First-principles data

Crystal; Symmetry; System; Method; Remark; Substitution energy [eV]
Fe3O4; Amm2; Zr substituting for Fe (site 1 of 2), 1 in 18; DFT-PBEsol; doubtful: it relaxed to a cell whose proportions differ from the given one's by over 8%; -6.20